[r2SCAN+rVV10 with HSE06 band edges] PtCoO2(0001)/HfO2(011) (Pbca) interface (remark: this method failed a lab check: a barrier's change between two metals on one substrate): electron Schottky barrier = 2.40 eV, hole Schottky barrier = 3.61 eV
[r²SCAN] BaPdAgAu in R3m: Fermi-level density of states = 0.40 per eV per atom
[r²SCAN] ScZrPd2Sn2 in R3m: per-atom electron population of the occupied Sc(3d) states = 1.7, occupied Sc 3d band centre relative to EF = -1.65 eV, per-atom electron population of the occupied Zr(4d) states = 2.9, occupied Zr 4d band centre relative to EF = -1.87 eV, per-atom electron population of the occupied Pd(4d) states = 9.2, occupied Pd 4d band centre relative to EF = -3.49 eV
[r2SCAN shifted to the HSE06 gap] Bi6WO12 in R-3: RI (long-wavelength limit) = 2.40, ion-clamped dielectric constant = 5.78, n(589 nm) = 2.52, optical birefringence (λ → ∞) = 0.025, optical anisotropy Δn (589 nm) = 0.043, Abbe number Vd = 15
[RPBE] GdIn3 in Pm-3m (remark: in its own antiferromagnetic order): net spin moment = 0.0 μB/atom
[HSE06 + SOC] Sr2Zn2As3 in C2/m, electron carriers: thermoelectric power (TEP) at 900 K with doping of 1e+18 per cubic centimetre = -148 uV/K, thermoelectric power (TEP) at 900 K with doping of 1e+19 per cubic centimetre = -357 uV/K, thermoelectric power (TEP) at 900 K with doping of 1e+20 per cubic centimetre = -193 uV/K, thermoelectric power (TEP) at 900 K with doping of 1e+21 per cubic centimetre = -44 uV/K
[HSE06 + SOC] Ba2Sn3O8 in C2/m, electron carriers: thermoelectric power (TEP) at 900 K with doping of 1e+18 per cubic centimetre = -513 uV/K, thermoelectric power (TEP) at 900 K with doping of 1e+19 per cubic centimetre = -317 uV/K, thermoelectric power (TEP) at 900 K with doping of 1e+20 per cubic centimetre = -139 uV/K
[r²SCAN] ZrAuGa in P-6m2: Bader volume averaged over Zr sites = 14.7 Å3, Bader volume averaged over Au sites = 24.2 Å3, Bader volume averaged over Ga sites = 16.6 Å3
[r2SCAN+rVV10 with HSE06 band edges] BAs(110)/CuAlS2(101) stack: VBO (BAs − CuAlS2) = 0.859 eV, CBO (BAs − CuAlS2) = -0.522 eV
[HSE06 + SOC] Ir4Si5 in P21/m: undoped Seebeck coefficient at 300 K = -2 uV/K, undoped Seebeck coefficient at 600 K = -3 uV/K, undoped Seebeck coefficient at 900 K = -3 uV/K
[r2SCAN+rVV10 with HSE06 band edges] BaSb2Se4 in P21/c, K on Ba's site, site 4e at 0.16 0.19 0.11, in the growth that favours it most (remark: further charges may be stable): formation energy at the VBM for charge state -1 = 0.42 eV
[HSE06 + SOC] CaMg2P2 in P-3m1, electron carriers: thermoelectric power (TEP) at 600 K with doping of 1e+18 per cubic centimetre = -632 uV/K, thermoelectric power (TEP) at 600 K with doping of 1e+19 per cubic centimetre = -434 uV/K, thermoelectric power (TEP) at 600 K with doping of 1e+20 per cubic centimetre = -240 uV/K, thermoelectric power (TEP) at 600 K with doping of 1e+21 per cubic centimetre = -78 uV/K
[TM] CaMg3Se4 in Cm, 1 GPa: atomic volume = 25 Å3/atom
[r²SCAN] Mg2MnNpO8 in Cmmm: volume magnetization μ0M = 0.18 T
[r²SCAN] LaCuAl5 in P4/mmm: real part of the dielectric function at 633 nm = 2.5, ε″(633 nm) = 30
[r²SCAN] AlTi7N8 in Fm-3m, dilute P impurity (remark: it replaces N; with a chemical potential of -2.84 eV for the replaced atom): enthalpy of solution from the pure element = 1.74 eV